Calculated properties

formula; symmetry; system; functional; result
AuAl₁.₄₇₆Ga₀.₅₂₄; Fm3̄m, no. 225; random solid solution; r2SCAN; "average Au–Al bond length 2.60 Å; average Au–Ga bond length 2.63 Å"
tetragonal Ba₈Au₅F; I4̄, no. 82; -; r2SCAN; product of resistivity and electron mean free path along the least favourable axis 54.8 ×10⁻¹⁶ Ω m²